BaBi$_{2}$In$_{2}$ in No. 194
functional: r2SCAN+rVV10
barium 5d density of states at the Fermi energy per eV per barium atom: 0.004
indium 5s density of states at the Fermi energy per eV per indium atom: 0.003
indium 5p density of states at the Fermi energy per eV per indium atom: 0.002
bismuth 6s density of states at the Fermi energy per eV per bismuth atom: 0.001
bismuth 6p density of states at the Fermi energy per eV per bismuth atom: 0.011

F$_{12}$K$_{6}$Sn in No. 148
functional: DFT-r2SCAN
tin 5s density of states at the Fermi energy per eV per tin atom: 0.00
tin 5p density of states at the Fermi energy per eV per tin atom: 0.00
fluorine 2p density of states at the Fermi energy per eV per fluorine atom: 1.06